Calculated properties

We ran DFT-r2SCAN on Na4Ge2Si3O12 (space group R-3c, No. 167) and found that its separation between the STH level and the top of the valence band is 1.95 eV and its EST (hole) is 0.59 eV.

When Tl2(IO3)3 (space group P-1, No. 2) is calculated with DFT-r2SCAN, the separation between the STH level and the top of the valence band is 1.87 eV and the EST (hole) is 0.833 eV.

We ran DFT-r2SCAN on Ga2TeS2 (space group I41md) and found that its separation between the STH level and the top of the valence band is 0.34 eV and its EST (hole) is 0.088 eV.